Cs$_{2}$Li$_{2}$GeO$_{4}$ [P$\bar{1}$, #2], CB electrons | r2SCAN + spin-orbit coupling | peak thermoelectric power factor per relaxation time at room temperature: 2.7 ×10¹⁰ W/(m K² s) | peak thermoelectric power factor per relaxation time at 600 K: 7.3 ×10¹⁰ W/(m K² s) | peak thermoelectric power factor per relaxation time at 900 K: 13 ×10¹⁰ W/(m K² s)